DFT results

tetragonal Cu7Rh (space group P4/mmm, #123) by PET-OMAD-S (machine-learned potential) → unit-cell volume (Z = 1) 93.09 Å³
trigonal PtSSe (space group P3m1, #156) by BEEF-vdW (remark: doubtful: it relaxed to a cell whose proportions differ from the given one's by over 8%) → unit-cell volume (3 atoms) 68.74 Å³
tetragonal GaCd2AgS4 (space group I-4, #82) by HSEsol → unit-cell volume (Z = 2) 363.8 Å³
monoclinic Ti2SrBaO6 (space group Cm, #8) by rigid-ion Morse (force field) (remark: doubtful) → unit-cell volume (20 atoms) 249.0 Å³
orthorhombic AuRb3CsBr3 (space group Amm2, #38) by r²SCAN → unit-cell volume (16 atoms) 695.2 Å³, volume per atom 43.45 Å³
orthorhombic CuTiSi (space group Pnma, #62) by r²SCAN → unit-cell volume 163.1 Å³, number of atoms in the cell 12, volume per atom 13.59 Å³
ε-TaN (space group P-62m, #189) by MACE-MPA-0 (machine-learned potential) → unit-cell volume (Z = 3) 66.98 Å³
trigonal Mn2YbSb2 (space group P-3m1, #164) by PET-OMat-S (machine-learned potential) → unit-cell volume (5 atoms) 118.5 Å³, volume per atom 23.71 Å³
cubic Sr6GeO8 (space group Fm-3m, #225) by r²SCAN → unit-cell volume 1005 Å³, number of formula units Z 4
Ge (space group Ia-3) by r²SCAN → unit-cell volume 338.2 Å³, number of atoms in the cell 16
wurtzite BeTe (space group P63mc) by PET-OMat-S (machine-learned potential) → unit-cell volume (Z = 2) 90.95 Å³
monoclinic Ga4La2Ba6O15 (space group Cc, #9) by r²SCAN → unit-cell volume (108 atoms) 1727 Å³, volume per atom 15.99 Å³
CaAu4In2 (space group Fmmm) by r²SCAN → unit-cell volume (28 atoms) 585.2 Å³
hexagonal GeSiO4 (space group P-6m2, #187) by DFT-LDA → unit-cell volume (12 atoms) 221.8 Å³
monoclinic GaAgSeTe (space group Cc, #9) by HSE → unit-cell volume 446.6 Å³, number of formula units Z 4, volume per atom 27.91 Å³
ilmenite-type NbNaO3 by GGA-PBEsol → unit-cell volume (hexagonal axes) 385.7 Å³, number of formula units Z 6, volume per atom 12.86 Å³
cubic AuScSi (space group F-43m, #216) by r²SCAN → unit-cell volume (Z = 4) 230.9 Å³
cubic Al2AgCo (space group Fm-3m, #225) by GGA-PBE → unit-cell volume 224.5 Å³, number of formula units Z 4, volume per atom 14.03 Å³
BaAgGe2 (space group Cmcm) by r²SCAN → unit-cell volume (16 atoms) 423.8 Å³
Heusler ZrCu2Al (space group Fm-3m) by GGA-PBE → unit-cell volume (16 atoms) 244.4 Å³
orthorhombic AsSbSeTe2 (space group Imm2, #44) by GGA-PBEsol → unit-cell volume (Z = 4) 532.9 Å³
orthorhombic Zn2BaAs2 by GGA-PBEsol → unit-cell volume 448.2 Å³, number of formula units Z 4, volume per atom 22.41 Å³
monoclinic Zn2NiCoSc2 (space group C2/m, #12) by r²SCAN → unit-cell volume (12 atoms) 177.0 Å³
hexagonal Eu2CaTe3 (space group P6322, #182) by r²SCAN → unit-cell volume (12 atoms) 421.1 Å³
tetragonal HfZrO4 (space group I41/a, #88) by PET-OMAD-S (machine-learned potential) → unit-cell volume (24 atoms) 263.5 Å³
tetragonal HgCdTe2 (space group P-4m2, #115) by PBE+D3 → unit-cell volume 138.8 Å³, number of formula units Z 1
hexagonal Ni2RbCsI6 (space group P63/mmc, #194) by r2SCAN+rVV10 → unit-cell volume (20 atoms) 702.0 Å³
monoclinic Al7CuW2Ta (space group Cm, #8) by PET-OMAD-S (machine-learned potential) → unit-cell volume (Z = 2) 326.5 Å³
monoclinic HgCaRb2F6 (space group P21/m, #11) by r²SCAN → unit-cell volume 358.2 Å³, number of atoms in the cell 20
monoclinic Al2NP (space group Cm, #8) by TM → unit-cell volume 232.8 Å³, number of formula units Z 4
hexagonal TlLiI2 (space group P63/mmc, #194) by r2SCAN+rVV10 → unit-cell volume 269.1 Å³, number of formula units Z 2, volume per atom 33.64 Å³
rhombohedral Ta7IrHf4Ba6Tl6O36 (space group R-3m, #166) by r²SCAN → unit-cell volume (hexagonal axes) 2531 Å³, number of formula units Z 3, volume per atom 14.06 Å³